Formula, Symmetry, Functional, Remark, Result
AuInS3, "C2/c, monoclinic", DFT (PBEsol), -, unit cell volume 429.3 Å³; number of formula units Z 4; volume per atom 21.47 Å³
SiB4CO6, P63mc, DFT (r2SCAN), -, unit cell volume 177.8 Å³; number of atoms in the cell 24; volume per atom 7.410 Å³
Nb2PtSe7, C2/m, r2SCAN+D4, -, unit cell volume (Z = 4) 899.2 Å³
CaYS2, "C2/m, monoclinic", hybrid DFT (HSE06), -, unit cell volume (8 atoms) 173.8 Å³
Ac5Ni6Rh4B10C5, "I-4m2, tetragonal", DFT (r2SCAN), -, unit cell volume 768.6 Å³; number of atoms in the cell 60
ordered Ta0.5Nb0.5As0.5P0.5, "Imm2, orthorhombic", rev-vdW-DF2, -, unit cell volume (8 atoms) 134.4 Å³
CsVCl6, "F-43m, cubic", DFT (PBEsol), -, unit cell volume (Z = 4) 1006 Å³
BeZn3Te4, P-43m, DFT (r2SCAN), -, unit cell volume (8 atoms) 216.1 Å³; volume per atom 27.01 Å³
TiTaGeSi3, "C2, monoclinic", DFT (PBE), -, unit cell volume 179.4 Å³; number of atoms in the cell 12; volume per atom 14.95 Å³
Co2Ni3Al3, "Amm2, orthorhombic", SevenNet-0 (machine-learned potential), doubtful: it relaxed to a cell whose proportions differ from the given one's by over 8%, unit cell volume (16 atoms) 186.8 Å³; volume per atom 11.68 Å³
KV2O5, "P4/n, tetragonal", r2SCAN+U, -, unit cell volume (16 atoms) 268.2 Å³
Fe2Ga2SiO8, "C2/m, monoclinic", PBE+U, -, unit cell volume 290.2 Å³; number of atoms in the cell 26